## KEuGeS4 [P2_1, monoclinic]
r2SCAN+rVV10, harmonic results
remark: the same as without the splitting, since it is a metal in r²SCAN+rVV10
top Γ-point phonon frequency ν_max with the long-range dipole-dipole (LO-TO) correction: 408 1/cm